Simulation summary

When Lu(OH)2Cl (Pnma) is calculated with r2SCAN+rVV10, the quadrupole coupling size (Cl) is 10.8 MHz and the highest NQR line (Cl) is 5.63 MHz.
When BaCuCrF7 (Cc) is calculated with r2SCAN+U shifted to the HSE06 gap, the onset of direct absorption at 1 per μm is 4.33 eV, the calculated onset above band gap is 0.02 eV, the onset of direct absorption at 10 per μm is 5.89 eV, the direct absorption at 589 nm is 0.00 per μm and the efficiency of an ideal solar cell 0.5 μm thick by direct absorption is 0.0 %.
We ran DFT (PBEsol) on Sc2Pd4SnGe (P4/mmm) and found that its shear modulus is 33 GPa and its Young's modulus is 92 GPa.
When Sr3Ga3SbSi2O14 (P321) is calculated with DFT (r2SCAN), the elastic constant (C11) is 163 GPa, the elastic constant (C12) is 75.3 GPa, the elastic constant (C13) is 80.2 GPa, the elastic constant (C33) is 210 GPa, the elastic constant (C44) is 55.6 GPa and the elastic constant (C14) is -4.3 GPa.
We ran DFT (PBEsol) on LiNbIrAl (P-43m) and found that its volume is 14.2 Å³ per atom.
When Ca3Pd7Zn2 (R-3m) is calculated with DFT (r2SCAN), the phonon energy below which half of the resistivity at 77 K lies is 10 meV.
We ran DFT (r2SCAN) on Ag6Zn3Ga2 (P-1) and found that its resistivity times mean free path along worst axis is 18.0 ×10⁻¹⁶ Ω m².
When Li2MgRhO4 (P2/m) is calculated with hybrid DFT (HSE06), the calculated least direct gap is 1.38 eV.
When a (001) slab of ThN (approximately 13 Å thick, with Zr on the outermost Th sites) is calculated with PBEsol+SOC, the density of states within about 0.2 eV of the Fermi level is 0.431 states/eV per atom.
When holes in Ba3Sc(CO3)F7 (Cmcm) is calculated with r2SCAN+SOC (remark: The holes are so heavy that they may hop rather than move in bands, which the calculation assumes), the Seebeck coefficient at 300 K (doping 1e+18 per cm³) is 766 μV/K, the Seebeck coefficient at 300 K (doping 1e+19 per cm³) is 568 μV/K, the Seebeck coefficient at 300 K (doping 1e+20 per cm³) is 369 μV/K and the Seebeck coefficient at 300 K (doping 1e+21 per cm³) is 168 μV/K.
When HfTiO4 (I41md) (+3.6% uniaxial strain along [001], other dimensions held) is calculated with hybrid DFT (HSE06), the lowest optical phonon at the zone centre (negative if imaginary) is -149.6 cm⁻¹.
When NiAg2In3 (P3m1) is calculated with v2-sregTM, the density of states within about 0.2 eV of the Fermi level is 0.399 states/eV per atom.
When C2H10AlN (P21/c) is calculated with r2SCAN+rVV10, the hole mass (at 17° from c) is 2.1 m_e, the hole mass (along b) is 3.1 m_e and the hole mass (at 17° from the normal to the bc plane) is 8.0 m_e.
We ran r2SCAN+rVV10 on orthorhombic La3TaO7(001) on top of cubic La2Hf2O7(110) and found that its work of separation is 1.71 J/m² and its shortest distance across is 1.93 Å.
We ran DFT (r2SCAN) on the 3d core orbital of cerium in CeHf3O8 (P1) (reference: α-cerium, in space group 225) and found that its initial state part of the shift is 0.26 eV.
We ran DFT (r2SCAN) on BaAgScF6 (P-31c) and found that its electrons per atom (filled shells, Ag 4d) is 10, its band centre from the valence band top (filled shells, Ag 4d) is -0.59 eV, its electrons per atom (filled shells, Ba 5p) is 5.9, its band centre from the valence band top (filled shells, Ba 5p) is -10.75 eV, its electrons per atom (filled shells, Sc 3d) is 1.0 and its band centre from the valence band top (filled shells, Sc 3d) is -4.28 eV.
We ran r2SCAN+U and HSE06 on huntite-type GdFe3(BO3)4 and found that its strongest infrared line is 1216 cm-1, its strongest infrared line's intensity is 8307 km/mol, its total infrared intensity is 22320 km/mol and its highest polar longitudinal frequency is 1426 cm-1.
When the complex formed by an yttrium dopant on a lanthanum site and an oxygen interstitial in hexagonal La2O3 is calculated with DFT (r2SCAN), the transition level above valence band (+2/0) is 0.25 eV and the transition level above valence band (0/-2) is 1.47 eV.
We ran r2SCAN+rVV10 on GaAl2Te3 (C2/m) and found that its elastic constant (C46) is 7.8 GPa.
When Fr2LiTmAt6 (Fm-3m) is calculated with r2SCAN+rVV10, the electron density of states mass is 4.6 m_e, the effective density of conduction states at 300 K is 2.5e+20 per cm³, the distance to the next conduction band is 0.00 eV, the hole mass is 1.0 m_e, the hole density of states mass is 4.1 m_e and the effective density of valence states at 300 K is 2.1e+20 per cm³.
We ran DFT (r2SCAN) on Y12Ni6Zn (Im-3) and found that its bulk modulus is 56 GPa.
We ran r2SCAN+rVV10 on Na2CeYTe4 (P2/m) and found that its calculated band gap is 0.93 eV.
When Ba3SrS4 (P4/mmm) is calculated with r2SCAN+rVV10, the field gradient Vzz (Sr) is -2.45 ×10²¹ V/m², the field gradient's asymmetry (Sr) is 0.00, the quadrupole coupling size (Sr) is 18.1 MHz and the highest NQR line (Sr) is 3.01 MHz.
We ran DFT (r2SCAN) on MgRhIrSi (F-43m) and found that its formation energy is -0.70 eV per atom.